At the r2SCAN level, NaTi6O11 (space group C2/m) shows a volume of the conventional unit cell of 432.7 Å³ and a number of formula units Z of 2.

According to PBEsol, KLaNb2O6 (space group I-42m) has a cell volume V of 256.0 Å³ and a number of formula units Z of 2.

At the PET-OMat-S (machine-learned potential) level, WPt5Zn4 (space group P4/mmm) shows a conventional cell volume (10 atoms) of 148.4 Å³.

At the r2SCAN level, InGa3S2Se4 (space group P1) shows a volume of the unit cell of 254.6 Å³ and a number of atoms in the cell of 10.

According to r2SCAN, Au2In4Sn (space group I4mm) has a unit cell volume (14 atoms) of 326.5 Å³ and a volume per atom of 23.32 Å³.

At the vdW-DF-cx level, B27 TiSi shows a conventional cell volume (8 atoms) of 117.9 Å³.

At the PBE level, Sc4Fe7Ge6 (space group Im-3m) shows a volume of the conventional unit cell (Z = 2) of 499.1 Å³.

According to PBEsol, Ta7Cr (space group Cmmm) has a cell volume of 270.0 Å³, a number of atoms in the cell of 16 and a volume per atom of 16.88 Å³.

According to r2SCAN+rVV10, Ba2CaSnTe4 (space group P2/m) has a unit-cell volume of 299.7 Å³ and a number of formula units Z of 1.

At the PBE+D3(BJ) level, 3R-ZrCl2 shows a volume of the unit cell (hexagonal axes) of 188.1 Å³ and a number of atoms in the cell of 9.

According to LDA, Sc6WN8 (space group Fm-3m) has a volume of the conventional unit cell (60 atoms) of 679.2 Å³.

According to r2SCAN, HfNb2Si2 (space group P4/mbm) has a unit-cell volume of 164.0 Å³, a number of atoms in the cell of 10 and a volume per atom of 16.40 Å³.

At the PBEsol+D3(BJ) level, NaO2Cl (space group C2/c) shows a volume of the unit cell (16 atoms) of 226.4 Å³.

At the PET-MAD-S 1.6 (machine-learned potential) level, Sc2In2AlGaN6 (space group Pm) shows a cell volume V of 130.5 Å³ and a number of atoms in the cell of 12.

According to r2SCAN, Nb4B2SnTe (space group P-6m2) has a cell volume (Z = 1) of 133.3 Å³.

According to r2SCAN, MgTiNi2Si2 (space group P21/m) has a volume of the unit cell of 161.2 Å³, a number of atoms in the cell of 12 and a volume per atom of 13.43 Å³.